Computed values

| Formula | Symmetry | Method | Result |
|---|---|---|---|
| monoclinic CaTm2Se4 | P2/m | r2SCAN+rVV10 | cell volume V 189.8 Å³; number of atoms in the cell 7 |
| orthorhombic Hf2RuIr | Cmcm | DFT-r2SCAN | cell volume V 279.5 Å³; number of atoms in the cell 16 |
| tetragonal CaPbTi2O6 | P4mm | DFT-PBEsol | cell volume V 120.6 Å³; number of atoms in the cell 10; volume per atom 12.06 Å³ |
| triclinic SrCu2SiS3Se | P1 | DFT-r2SCAN | cell volume V (Z = 1) 170.6 Å³ |